Calculations on Pb4HfTi3O12 (No. 160) (ion: O, by: vacancy, directions: 3) with HSE06 (on a learned potential's structures, which DFT didn't relax again where its forces were small, with any size correction from that potential's own relaxations, and in HSE06's lattice) yield a V_O diffusion barrier E_mig for transport in all three directions at the HSE06 level of 0.45 eV.